Within MACE-MPA-0 (machine-learned potential), B19 TiPt [Pmma] (-2% biaxial strain in the (001) plane) is found to have a min. optical phonon freq. at Γ (imag. as negative) of 64.74 cm-1.
Within r²SCAN, MgSr₂BaO [#123] is found to have a min. optical phonon freq. at Γ (imag. as negative) of 15.53 cm-1.
ZnCuAgSc [#216] was studied in PET-MAD-S 1.6 (machine-learned potential), where its min. optical phonon freq. at Γ (imag. as negative) equals 105.2 cm-1.
Within PBEsol, AlGaCu₂O₄ [#164] is found to have a min. optical phonon freq. at Γ (imag. as negative) of 60.94 cm-1, a mean high-frequency relative permittivity of 5.787, a zero-frequency electronic refractive index (directional average) of 2.406 and a birefringence (ne − no) of -0.320.
VHfS₂Te₂ [#187] (on the lattice of HfMoS2Te2) was studied in rVV10, where its min. optical phonon freq. at Γ (imag. as negative) equals 19.58 cm-1.
PdTa₂ [#129] (+2.25% shear strain between [001] and [100]) was studied in PET-OMAD-S (machine-learned potential), where its min. optical phonon freq. at Γ (imag. as negative) equals 77.11 cm-1.
Within SevenNet-0 (machine-learned potential), Au3AsSe4 [P-43m] is found to have a min. optical phonon freq. at Γ (imag. as negative) of -27.55 cm-1.
Within HSE06, Zn₂La₂AsSbO₂ [#99] (+1.6% biaxial strain in the (001) plane) is found to have a min. optical phonon freq. at Γ (imag. as negative) of 51.78 cm-1.
MgO2 [Pa-3] was studied in r²SCAN, where its min. optical phonon freq. at Γ (imag. as negative) equals 227.2 cm-1, its mean high-frequency relative permittivity equals 2.849, its zero-frequency electronic refractive index (directional average) equals 1.688 and its birefringence (ne − no) equals 0.000.
Mg₂Hf₃ [#166] was studied in r²SCAN, where its min. optical phonon freq. at Γ (imag. as negative) equals 86.57 cm-1.
Within HSE06, NbAu₃Se₂Te₂ [#35] (on the lattice of Ag3NbSe2Te2) is found to have a min. optical phonon freq. at Γ (imag. as negative) of 32.74 cm-1.
Within r²SCAN, full-Heusler Co₂MnSi (+0.5% biaxial strain in the (001) plane) is found to have a min. optical phonon freq. at Γ (imag. as negative) of 269.5 cm-1.